Simulation summary

orthorhombic TlGeI3 (Pnma)
functional: r2SCAN+rVV10
ΔE_hull: 0.0 meV per atom
cohesive energy of the solid: 2.64 eV/atom
density: 6.09 g cm⁻³
formation energy with SOC: -0.440 eV/atom

hexagonal Cs3OsN3 (P6_3/m)
functional: r2SCAN+rVV10
ΔE_hull: 0.0 meV per atom
cohesive energy of the solid: 3.91 eV/atom
density: 5.14 g cm⁻³
formation energy with SOC: -0.296 eV/atom

tetragonal CuMgO2 (I4_1/amd)
functional: DFT (r2SCAN)
ΔE_hull: 67 meV per atom
cohesive energy of the solid: 4.63 eV/atom
density: 5.22 g cm⁻³

triclinic C7H10FN3O3S (P-1)
functional: r2SCAN+rVV10
ΔE_hull: 178 meV per atom
cohesive energy of the solid: 4.64 eV/atom
density: 1.63 g cm⁻³

SnH3SBr3 (Pmc21)
functional: r2SCAN+rVV10
ΔE_hull: 25 meV per atom
cohesive energy of the solid: 2.69 eV/atom
density: 3.46 g cm⁻³
formation energy with SOC: -0.440 eV/atom

triclinic BaH2SiP4O14 (P-1)
functional: DFT (r2SCAN)
ΔE_hull: 0.0 meV per atom
cohesive energy of the solid: 5.36 eV/atom
density: 3.32 g cm⁻³

monoclinic C14H11N3S (C2)
functional: r2SCAN+rVV10
ΔE_hull: 230 meV per atom
cohesive energy of the solid: 5.17 eV/atom
density: 1.46 g cm⁻³

KNaWBr6 (P-31c)
functional: r2SCAN+U+rVV10
ΔE_hull: 42 meV per atom
density: 4.07 g cm⁻³